{"compound": "R-3c RhF3(01-12) on R-3c Al2O3(01-12)", "method": "r2SCAN+rVV10 with HSE06 band edges", "valence offset (film less substrate) [eV]": 0.817, "conduction offset (film less substrate) [eV]": -4.18}